First-principles data

Crystal; Symmetry; Theory; Result
Zr2Co3Si4 (zirconium cobalt silicide); Cmce; DFT (r2SCAN); volume of the conventional unit cell (36 atoms) 478.4 Å³
Ga2Te2S; Cc; PBE+D3(BJ); "unit-cell volume (20 atoms) 567.5 Å³; volume per atom 28.38 Å³"